Compound	Symmetry	Theory	Result
LiGeSbO5	No. 2	r²SCAN	total spin moment 0.00 μB per formula unit
PS	No. 14	r2SCAN+rVV10	magnetic moment 0.00 μB per formula unit